Simulation summary

orthorhombic Cu1 La1 Mg2 [Cmcm, orthorhombic] by DFT-r2SCAN → unit cell volume (Z = 4) 374.7 Å³, volume per atom 23.42 Å³
rhombohedral As1 Ga2 N3 [R3, rhombohedral] by DFT-PBEsol → unit cell volume (hexagonal axes, Z = 6) 449.0 Å³
trigonal Hg2 Te1 [P3m1, trigonal] by r²SCAN+rVV10 → unit cell volume (15 atoms) 493.6 Å³
trigonal F3 Ni1 [P312, trigonal] by DFT-r2SCAN → unit cell volume (Z = 2) 102.2 Å³
rhombohedral Mg1 S1 Se1 Sr1 [R3m, rhombohedral] by PET-OMat-S (machine-learned potential) → unit cell volume (hexagonal axes) 289.7 Å³, number of atoms in the cell 12
tetragonal Ge1 Si5 Sn2 [P-42m, tetragonal] by DFT-r2SCAN → unit cell volume 190.1 Å³, number of formula units Z 1
ScAgAu [I4mm] by AM05 → unit cell volume 107.3 Å³, number of formula units Z 2
monoclinic B3 C1 Nb2 Ta2 W4 [Cm, monoclinic] by r²SCAN+D3(BJ)-ATM → unit cell volume (24 atoms) 323.6 Å³
rhombohedral Ga1 In1 O4 Zn1 [R3m, rhombohedral] by DFT (LDA) → unit cell volume (hexagonal axes, Z = 3) 238.8 Å³
isoferroplatinum (FePt3) by MACE-MPA-0 (machine-learned potential) (remark: not the ground state) → unit cell volume (4 atoms) 59.81 Å³
cubic Al1 Li2 Pt1 [F-43m, cubic] by rev-vdW-DF2 → unit cell volume 219.5 Å³, number of atoms in the cell 16
CaAuSb [F-43m] by PET-OMAD-S (machine-learned potential) → unit cell volume 301.2 Å³, number of formula units Z 4, volume per atom 25.10 Å³
tetragonal Al1 Cd7 [P4/mmm, tetragonal] by DFT-r2SCAN → unit cell volume 170.3 Å³, number of formula units Z 1, volume per atom 21.29 Å³
orthorhombic As2 In5 P2 Sb1 [Imm2, orthorhombic] by PET-MAD-S 1.6 (machine-learned potential) → unit cell volume 569.8 Å³, number of atoms in the cell 20, volume per atom 28.49 Å³
cubic Mg1 O1 Y3 [Pm-3m, cubic] by TM → unit cell volume 111.9 Å³, number of formula units Z 1, volume per atom 22.39 Å³
monoclinic Ag5 Cu2 [C2/m, monoclinic] by DFT-HSE06 → unit cell volume 226.6 Å³, number of atoms in the cell 14, volume per atom 16.19 Å³
LaAuIn2Si [Imm2] by DFT-HSE06 → unit cell volume (Z = 2) 231.5 Å³
orthorhombic Cd1 Ni1 Pb8 [C222, orthorhombic] by revPBE → unit cell volume (20 atoms) 622.3 Å³, volume per atom 31.11 Å³
orthorhombic Co1 Ge2 Na1 O6 [C222, orthorhombic] by PBE+U → unit cell volume 329.4 Å³, number of formula units Z 2, volume per atom 16.47 Å³
orthorhombic Co4 Ge4 Zr3 [Immm, orthorhombic] by DFT-r2SCAN → unit cell volume (Z = 2) 324.8 Å³
triclinic Ga1 P1 S2 Se1 Te1 [P1, triclinic] by DFT (LDA) → unit cell volume (6 atoms) 144.8 Å³
trigonal Br4 Cu1 In1 [P3m1, trigonal] by PBE+D3(BJ) → unit cell volume (Z = 1) 155.3 Å³
rhombohedral Mo3 W1 Zr2 [R-3m, rhombohedral] by DFT-r2SCAN → unit cell volume (hexagonal axes) 329.8 Å³, number of formula units Z 3, volume per atom 18.32 Å³
ScCuO2 [C2/m] by DFT-PBEsol (remark: doubtful: it relaxed to a cell whose proportions differ from the given one's by over 8%) → unit cell volume 100.2 Å³, number of atoms in the cell 8, volume per atom 12.53 Å³